Simulation summary

formula  space group  method  total spin moment per formula unit [μB]
monoclinic CsCePdCl6  C2  r²SCAN+U  0.00